## hexagonal ScRuGa (space group P$\bar{6}$2m)
PET-OMat-S (machine-learned potential) results
unit cell volume (Z = 3): 149.3 Å³

## monoclinic SrSnS$_2$ (space group Pm)
vdW-DF3-opt2 results
unit cell volume (Z = 1): 104.7 Å³

## orthorhombic Mg$_2$OsH$_4$ (space group Cmcm)
r2SCANh results
unit cell volume (28 atoms): 282.2 Å³
volume per atom: 10.08 Å³

## monoclinic ThSe$_2$Cl$_2$ (space group C2/m)
rVV10 results
unit cell volume (Z = 4): 592.1 Å³

## cubic Cs$_2$CdHgCl$_6$ (space group Fm$\bar{3}$m)
PBE results
unit cell volume: 1236 Å³
number of formula units Z: 4
volume per atom: 30.89 Å³

## wolframite InTaO4 (space group P2/c)
rev-vdW-DF2 results
unit cell volume (Z = 2): 147.1 Å³

## orthorhombic Li$_2$TeO$_4$ (lithium tellurate) (space group Cmcm)
r2SCAN results
unit cell volume (28 atoms): 331.5 Å³

## monoclinic InBiTe$_2$ (space group C2/c)
MACE-MPA-0 (machine-learned potential) results
unit cell volume (Z = 4): 562.9 Å³

## tetragonal Zr$_{12}$AgAl$_3$ (space group P4/mmm)
r2SCAN results
unit cell volume: 336.5 Å³
number of formula units Z: 1

## ScTaS4 (space group P2/m)
HSE06+D3 results
unit cell volume: 129.4 Å³
number of formula units Z: 1
volume per atom: 21.57 Å³

## half-Heusler ZrPdPb
r2SCAN results
unit cell volume (12 atoms): 267.0 Å³

## monoclinic PdMoO$_4$ (space group C2/c)
r2SCAN+U results
unit cell volume (Z = 4): 389.0 Å³

## hexagonal RbScTe$_2$ (space group P6$_3$/mmc)
LDA results
unit cell volume (Z = 2): 251.5 Å³
volume per atom: 31.44 Å³

## trigonal InBNSb (space group P3m1)
LDA results
unit cell volume: 66.43 Å³
number of formula units Z: 1

## tetragonal YScIn$_6$ (space group P4/mmm)
PBEsol results
unit cell volume (8 atoms): 183.4 Å³

## tetragonal BaPbSn$_2$O$_6$ (space group I4mm)
PBEsol results
unit cell volume (20 atoms): 278.5 Å³

## ScNiP (space group Pnma)
r2SCAN results
unit cell volume (Z = 4): 166.0 Å³

## orthorhombic NaCdPO$_4$ (sodium cadmium phosphate) (space group Pnma)
r2SCAN results
unit cell volume (28 atoms): 356.4 Å³

## tetragonal Y$_2$NiZn (space group P4/mmm)
HSE06 results
unit cell volume: 84.58 Å³
number of atoms in the cell: 4
volume per atom: 21.14 Å³

## rhombohedral Y$_4$InN$_5$ (space group R$\bar{3}$m)
PBEsol results
unit cell volume (hexagonal axes, 30 atoms): 417.9 Å³

## hexagonal TiC (titanium carbide) (space group P6$_3$mc)
PBE results
unit cell volume: 95.27 Å³
number of atoms in the cell: 8

## ε-Ag3Sn (space group Pmmn)
r2SCAN results
unit cell volume (8 atoms): 150.5 Å³

## tetragonal BaHfAu$_4$Al$_4$ (space group P4mm)
PET-OMat-S (machine-learned potential) results
unit cell volume (10 atoms): 206.4 Å³

## fluorite-type lanthanum dihydride
LDA results
unit cell volume: 171.8 Å³
number of formula units Z: 4